1. ScZrTiOs3 in Amm2: r2SCAN+rVV10 work of adhesion to MgO(001) by r2SCAN+rVV10 1.31 J/m²